- I4/mmm Y2BiO2(001) on I4/mmm Li2CN2(213): r2SCAN+rVV10 shortest interatomic distance across the interface 2.41 Å, interfacial dipole energy 1.48 eV
- YGe(111)/calcium oxide (100) stack: r2SCAN+rVV10 shortest interatomic distance across the interface 2.28 Å, interfacial dipole energy 2.05 eV
- PtSn(10-10)/silica(001) [P4_32_12] stack: r2SCAN+rVV10 shortest interatomic distance across the interface 2.01 Å
- MnIr(112)/cubic zinc sulfide (110) stack: r2SCAN+rVV10 shortest interatomic distance across the interface 2.24 Å, interfacial dipole energy -0.712 eV
- Fm-3m Ac(111) on R-3m RbLuSe2(0001): r2SCAN+rVV10 shortest interatomic distance across the interface 4.40 Å, interfacial dipole energy 1.49 eV
- indium(101)/Pd3S(001) stack: r2SCAN+rVV10 shortest interatomic distance across the interface 2.63 Å
- Pm-3m YZn(111) on I41/amd Mg2NF(100): r2SCAN+rVV10 shortest interatomic distance across the interface 2.09 Å, interfacial dipole energy 1.72 eV
- cubic carbon(100)/La4Ti3O12(10-14) stack: r2SCAN+rVV10 shortest interatomic distance across the interface 1.28 Å